Calculated properties

According to r²SCAN+DMFT at 600 K with a fixed double counting, skutterudite-type FeAs3 (double counting: fixed, bands: r2scan, kelvin: 600) has a share of the density of states projected onto magnetic ions at the poorer gap edge in dynamical mean-field theory (0 if there is no gap or a wide band sets it) of 0.00 % and an electronic heat capacity coefficient by DMFT of 22.8 mJ/(mol K²).